La2Ir4BiSb3 (space group P-4m2) by r2SCAN => ρλ along the worst axis 28.4 ×10⁻¹⁶ Ω m², spin polarization P of the electric current 16 %
Tl3Y3HfS8 (space group R-3m) by HSE06 => computed band gap E<sub>g</sub> 1.80 eV
FK<sub>6</sub>O<sub>3</sub> (space group P2<sub>1</sub>/m, monoclinic) by r2SCAN => first-neighbor distance r(K–O) 2.57 angstrom, first-neighbor distance r(K–F) 2.73 angstrom
BrHIRb (space group Pm, monoclinic) by r²SCAN+rVV10 => m*<sub>DOS</sub> (electrons) 0.46 m0, effective density of states for electrons at T = 300 K 7.8e+18 per cm³, gap to the next-higher conduction band 0.46 eV, m<sub>h</sub>* 1.0 m0, hole DOS effective mass 4.7 m0, VB effective density of states at 300 K 2.5e+20 per cm³
CaIn<sub>4</sub>Ru (space group Pmma, orthorhombic) by r2SCAN => atomic volume 23.2 Å3/atom
BaCa<sub>2</sub>Sb<sub>2</sub> (space group P-3m1, trigonal) by HSE06 with spin–orbit coupling => undoped thermopower at 900 K with ∇T along a -677 uV/K, intrinsic c-axis thermopower at 900 K -205 uV/K
Ag<sub>2</sub>CaGe (space group Cmc2<sub>1</sub>, orthorhombic) by r2SCAN => Ge NQCC (absolute value) 21.8 MHz, frequency of the uppermost Ge NQR line 3.38 MHz
Cs3AgS2 (space group R-3c) by HSE06 => computed E<sub>g</sub> (direct) 3.11 eV, computed energy gap including spin-orbit interaction 3.09 eV
Nb4InAlC2 (space group P-6m2) by SCAN => computed band gap E<sub>g</sub> 0.00 eV
MgSc<sub>2</sub> (space group P-3m1, trigonal) by r2SCAN => CIE L* 79, CIELAB a* 1, b* value -5, chroma C* 5
CsPb3Bi (space group I4mm) by r²SCAN+rVV10 => mass per unit volume 8.22 g/cm^3, E<sub>compound</sub> − E<sub>competing</sub> phases 19 meV/atom, cohesive energy 2.76 eV/atom, DOS(E<sub>F</sub>) 0.38 per eV per atom
As<sub>6</sub>Cd<sub>2</sub>Ge<sub>3</sub>Mg (space group C2, monoclinic) by r2SCAN => Cd–neighbour distance averaged over the 4 closest atoms 2.615 angstrom